Within r²SCAN+rVV10, GaZnLa in Ima2 is found to have a N(E) within ~0.2 eV of E$_{F}$ of 0.392 states/eV per atom. Within DFT-PBEsol, HfTiSSe$_{3}$ in P3m1 is found to have a N(E) within ~0.2 eV of E$_{F}$ of 0.168 states/eV per atom. AlSb in R-3m (at 4 GPa) was studied in TPSS, where its N(E) within ~0.2 eV of E$_{F}$ equals 0.506 states/eV per atom and its average electron speed at the Fermi level equals 14.19 10⁵ m/s. Ni$_{4}$PdCo in P3m1 was studied in DFT (LDA), where its N(E) within ~0.2 eV of E$_{F}$ equals 1.498 states/eV per atom, its spin polarization P close to the Fermi level equals -73.74 % and its maximum atom-resolved spin moment equals 1.671 μB. Within DFT-r2SCAN, the (001) surface of CoNi4 in I4/m (3.5 Å film) is found to have a N(E) within ~0.2 eV of E$_{F}$ of 1.253 states/eV per atom, a spin polarization P close to the Fermi level of -72.73 % and a maximum atom-resolved spin moment of 2.145 μB. Ba2CuO2F2 in I4/mmm was studied in optB88-vdW, where its N(E) within ~0.2 eV of E$_{F}$ equals 0.107 states/eV per atom. HfCu3S4 in P-43m was studied in DFT-HSE06 (remark: doubtful: the average over energy may be far from the value at the Fermi level itself, and can even change the other way), where its N(E) within ~0.2 eV of E$_{F}$ equals 0.899 states/eV per atom. Zr4SiN5 in R-3m was studied in DFT-r2SCAN (remark: doubtful), where its N(E) within ~0.2 eV of E$_{F}$ equals 0.357 states/eV per atom.